Computed values

crystal	symmetry	system	theory	remark	result
La2MgHfO6	R-3	-	r2SCAN	-	magnitude of the Mg quadrupole coupling constant 1.98 MHz; highest pure quadrupole resonance frequency of magnesium 0.594 MHz; hafnium electric field gradient (Vzz) 9.33 ×10²¹ V/m²; Hf-site field-gradient asymmetry parameter 0.00; magnitude of the Hf quadrupole coupling constant 761 MHz; highest pure quadrupole resonance frequency of hafnium 163 MHz
β-Ag3VO4	-	-	r²SCAN with spin–orbit coupling	The undoped crystal's own electrons and holes change the coefficient by 10 μV/K or more up to 10¹⁸ per cm³ at 600 K and up to 10¹⁹ at 900 K, and the second set's often at heavier doping and lower temperature too. Those values, of which some even have their sign reversed, hang on the gap, and on giving electrons and holes the same relaxation time. r2SCAN usually makes a gap too narrow. HSE06 gives these bands a gap of 1.98 eV	intrinsic carrier concentration ni at T = 600 K 5.6e+16 cm⁻³; intrinsic carrier concentration ni at T = 900 K 1.6e+18 cm⁻³
La3Ag9Ga2	Immm	-	r2SCAN	-	bare plasma frequency ωpl 3.11 eV; Fermi-surface rms average of vF 4.03 ×10⁵ m/s; electrical resistivity times electron MFP 22.3 ×10⁻¹⁶ Ω m²; minimum plasma frequency 2.39 eV; largest principal plasma frequency 3.76 eV; ρλ along the most favorable axis 16.8 ×10⁻¹⁶ Ω m²
NaLi3Pa2Se6	C2/m	-	r2SCAN	-	modulus of the Pa atomic spin moment with SO coupling 0.85 Bohr magnetons
MnFe2F6	P42/mnm	-	r²SCAN+U and HSE06	-	highest longitudinal-optic (LO) polar mode frequency 526 cm^-1
orthorhombic Co2Si(001)/trigonal BaSb2O6(11-20) junction	-	-	r²SCAN+rVV10	-	shortest interatomic distance across the interface 1.64 Å; interfacial dipole shift 0.34 eV
RbFe2Te3	Cmcm	-	r²SCAN+rVV10	-	energy separation to the next valence band of the same spin 0.00 eV
UH8C14O6(111) surface	C2/m	terminated by O over H, from the bulk band edges	r²SCAN+rVV10	-	surface ionization energy 6.6 eV
NbSiSb	P4/nmm	neutral vacancy on the niobium sublattice (VNb), in the niobium-rich limit	r2SCAN	-	unrelaxed defect formation energy 3.22 eV; ΔM_net 0.0 Bohr magnetons
Y2Mg3Si2	C2/m	-	PBEsol	-	heat of formation -0.5 eV per atom
ScIn(BO3)2	R-3	-	r2SCAN	-	shear modulus G 82 GPa; Young's modulus 214 GPa
tetragonal TiAl(110)/rhombohedral NaErS2(10-14) junction	-	-	r²SCAN+rVV10	-	shortest interatomic distance across the interface 2.50 Å; interfacial dipole shift 0.92 eV
δ-Ni2Si(101) on a rhombohedral MoS2(0001) substrate	-	-	r²SCAN+rVV10 with HSE06 band edges	this method failed a lab check: a barrier's change between two metals on one substrate	n-SBH 0.57 eV; p-SBH 0.84 eV
Cd2Sn2AsP3	C2	-	r²SCAN+rVV10	-	calculated density 5.06 g/cc; energy relative to competing phases 2 meV atom⁻¹; E_coh 3.08 eV per atom
Pb2Hg2SeTe3	R-3m	-	PBEsol	-	Hill shear modulus 16.50 GPa; E_Hill 44.80 GPa; elastic stiffness constant C11 71.65 GPa; elastic stiffness constant C12 42.08 GPa; elastic stiffness constant C13 42.83 GPa; elastic stiffness constant C33 73.16 GPa
PdIn4	P4/mmm	-	r2SCAN	-	palladium electric field gradient (Vzz) 0.95 ×10²¹ V/m²; Pd-site field-gradient asymmetry parameter 0.00; magnitude of the Pd quadrupole coupling constant 15.1 MHz; highest pure quadrupole resonance frequency of palladium 4.53 MHz; indium electric field gradient (Vzz) 11.9 ×10²¹ V/m²; In-site field-gradient asymmetry parameter 0.26
Au2O3	Fdd2	N on O's site, site 16b at 0.02 0.33 0.13	r²SCAN with HSE06 band edges	-	trap level Et − Ev (0/-1) 1.94 eV; trap depth Ec − Et (0/-1) 0.58 eV
Sc2ZrCo2	C2/c	-	r²SCAN with spin–orbit coupling	-	Sc orbital moment for magnetization along the b axis 0.000 Bohr magnetons
AgCuF5	Cmcm	-	r²SCAN+rVV10	-	volume per atom 14 Å3/atom
Cu2I4BrCl	Pm	-	HSE06	-	volume per atom 33 Å3/atom
rhombohedral AgBiSe2	-	-	phonons at Γ and the response to a field (r²SCAN)	-	static dielectric constant used in AMSET 83.6; effective energy of the polar optical phonons 17 meV
Ag4Li2InGa	Cmmm	with the lattice vectors of Ag4Zn2InGa	PET-OMat-S (machine-learned potential)	without LO-TO splitting	top zone-centre optical mode 326 cm^-1
Cs7Fe4Te8	Cc	-	r²SCAN+rVV10	-	convex hull distance ΔE_hull 0.0 meV atom⁻¹; E_coh 3.25 eV per atom; calculated density 4.72 g/cc; E_form (SOC) -0.866 eV per atom
YBiSe3	P21/m	vacancy on the bismuth sublattice (VBi)	r²SCAN+rVV10 with HSE06 band edges	-	ZPL (h⁺ capture at q = 0) 1.05 eV; reorganization energy for hole capture by the q = 0 defect 0.94 eV; mean phonon energy of the q → q + 1 hole-capture transition with q = 0 8 meV; lower-bound estimate of the Huang–Rhys parameter S for hole trapping in charge state 0 113.0; classical hole capture barrier (q = 0) 0.00 eV